r²SCAN predicts that Sr3AsI3 (space group I4132) has a unit cell volume of 2250 Å³ and a number of formula units Z of 8.